We ran r2SCAN+U on Li8Mn2Pa2O11 (space group P1) and found that its E_f is -2.6 eV/atom.